Simulation summary

WC run on ScFe3B2 (P6/mmm, No. 191) finished: volume of the conventional unit cell (6 atoms) = 61.58 Å³
vdW-DF3-opt2 run on Cu2ZrS3 (P2_1/m, No. 11) finished: volume of the conventional unit cell = 225.6 Å³, number of atoms in the cell = 12, volume per atom = 18.80 Å³